Calculated properties

formula; space group; system; theory; result
Y5In2O; Pnma; -; r2SCAN; "formation energy relative to the convex hull 89 meV atom⁻¹; cohesive energy (E_coh) 4.62 eV per atom; electronic DOS g(EF) 0.51 per eV per atom; unrenormalised electronic heat capacity coefficient 9.52 mJ/(mol K²); crystallographic density Dx 5.62 g/cm^3"
Cu4Au2Ga; Cmmm, #65; -; r2SCAN; "formation energy relative to the convex hull 70 meV atom⁻¹; cohesive energy (E_coh) 3.63 eV per atom; electronic DOS g(EF) 0.35 per eV per atom; unrenormalised electronic heat capacity coefficient 5.81 mJ/(mol K²); crystallographic density Dx 11.9 g/cm^3; energy of formation including the spin-orbit interaction -0.027 eV per atom"
Mg2Pt5In; Pbam, #55; -; r2SCAN; "formation energy relative to the convex hull 0.0 meV atom⁻¹; cohesive energy (E_coh) 5.01 eV per atom; electronic DOS g(EF) 0.36 per eV per atom; unrenormalised electronic heat capacity coefficient 6.80 mJ/(mol K²); crystallographic density Dx 14.96 g/cm^3; energy of formation including the spin-orbit interaction -0.698 eV per atom"
TaNiIrPt; I-4m2, #119; -; r2SCAN; "formation energy relative to the convex hull 57 meV atom⁻¹; cohesive energy (E_coh) 6.96 eV per atom; electronic DOS g(EF) 0.64 per eV per atom; unrenormalised electronic heat capacity coefficient 6.08 mJ/(mol K²); crystallographic density Dx 18.17 g/cm^3; energy of formation including the spin-orbit interaction -0.607 eV per atom"
LuAlO3; P2_1/m, #11; -; PET-OMAD-S (machine-learned potential); "lowest optical-branch frequency at the BZ center (negative for an imaginary mode) 66.36 cm-1; mean coefficient of linear thermal expansion at T = 300 K 4.308 ppm/K; Grüneisen γ(300 K) 0.612; Cp (300 K) 94.70 J/(mol K); standard entropy at 298.15 K 100.65 J/(mol K)"
Rh5Co; P4/mmm, #123; ε_[001] = -1%, uniaxial; PBEsol+DMFT; γel 37.344 mJ/(mol K²)
Y10IrSb5; Pmc21; -; r2SCAN+rVV10; "formation energy relative to the convex hull 9 meV atom⁻¹; cohesive energy (E_coh) 5.14 eV per atom; electronic DOS g(EF) 0.61 per eV per atom; unrenormalised electronic heat capacity coefficient 23.0 mJ/(mol K²); crystallographic density Dx 6.38 g/cm^3; energy of formation including the spin-orbit interaction -1.076 eV per atom"
La2YAs3; I4/mmm, #139; -; r2SCAN+rVV10; "formation energy relative to the convex hull 32 meV atom⁻¹; cohesive energy (E_coh) 5.46 eV per atom; electronic DOS g(EF) 0.04 per eV per atom; unrenormalised electronic heat capacity coefficient 0.60 mJ/(mol K²); crystallographic density Dx 5.87 g/cm^3"
MnPd5Au6; Immm, #71; -; r2SCAN; "formation energy relative to the convex hull 10 meV atom⁻¹; cohesive energy (E_coh) 3.89 eV per atom; electronic DOS g(EF) 0.32 per eV per atom; unrenormalised electronic heat capacity coefficient 9.1 mJ/(mol K²); crystallographic density Dx 15.12 g/cm^3; energy of formation including the spin-orbit interaction -0.209 eV per atom"
BaLaPt2Sb2; P-3m1, #164; -; r2SCAN+rVV10; "formation energy relative to the convex hull 0.0 meV atom⁻¹; cohesive energy (E_coh) 5.27 eV per atom; electronic DOS g(EF) 0.26 per eV per atom; unrenormalised electronic heat capacity coefficient 3.66 mJ/(mol K²); crystallographic density Dx 9.20 g/cm^3; energy of formation including the spin-orbit interaction -1.196 eV per atom"
BaSnP2Se8; P-3, #147; -; r2SCAN+rVV10; "phonon entropy Sph(50 K) 89 J/(mol K); phonon entropy Sph(100 K) 206 J/(mol K); phonon entropy Sph(200 K) 368 J/(mol K); phonon entropy Sph(298 K) 476 J/(mol K); phonon entropy Sph(600 K) 678 J/(mol K); phonon entropy Sph(1000 K) 828 J/(mol K)"
ErV2Al20; Fd-3m, #227; -; r2SCAN; "heat capacity at constant volume (50 K) 76 J/(mol K); heat capacity at constant volume (100 K) 251 J/(mol K); heat capacity at constant volume (200 K) 442 J/(mol K); heat capacity at constant volume (298 K) 506 J/(mol K); heat capacity at constant volume (600 K) 557 J/(mol K); heat capacity at constant volume (1000 K) 568 J/(mol K)"
Zr2MnGa2; P4/mbm, #127; -; r2SCAN; "formation energy relative to the convex hull 36 meV atom⁻¹; cohesive energy (E_coh) 4.60 eV per atom; electronic DOS g(EF) 0.87 per eV per atom; unrenormalised electronic heat capacity coefficient 10.20 mJ/(mol K²); crystallographic density Dx 6.79 g/cm^3"
wurtzite BeTe; P63mc; -; r2SCAN; "heat capacity at constant volume (50 K) 12.2 J/(mol K); heat capacity at constant volume (100 K) 22.0 J/(mol K); heat capacity at constant volume (200 K) 34.8 J/(mol K); heat capacity at constant volume (298 K) 41.4 J/(mol K); heat capacity at constant volume (600 K) 47.4 J/(mol K); heat capacity at constant volume (1000 K) 49.0 J/(mol K)"
FeGeSi; P4/nmm, #129; double counting: fixed, bands: pbesol, kelvin: 600; PBEsol+DMFT at 600 K with a fixed double counting; "spectral weight on magnetic ions normalised to the total at the poorer edge of the DMFT energy gap, assigned 0 if there is no gap or a broad band sets it 0.00 %; electronic heat capacity coefficient by DMFT 3.6 mJ/(mol K²)"
Ni6Ge2H; Fm-3m, #225; -; r2SCAN; "formation energy relative to the convex hull 0.0 meV atom⁻¹; cohesive energy (E_coh) 4.45 eV per atom; electronic DOS g(EF) 0.36 per eV per atom; unrenormalised electronic heat capacity coefficient 7.65 mJ/(mol K²); crystallographic density Dx 9.16 g/cm^3"